Simulation summary

Formula; Space group; Functional; Result
calcium magnesium metasilicate diopside; -; HSE06 hybrid DFT; "conventional cell volume 443.2 Å³; number of formula units Z 4; volume per atom 11.08 Å³"
tetragonal magnesium selenide; No. 129; HSE06+D3; "unit cell volume 94.43 Å³; number of atoms in the cell 4"